Calculated properties

| Compound | Space group | Theory | Cell volume V (80 atoms) [Å³] |
|---|---|---|---|
| C2H9N4O4As | Cc | rVV10 | 740.6 |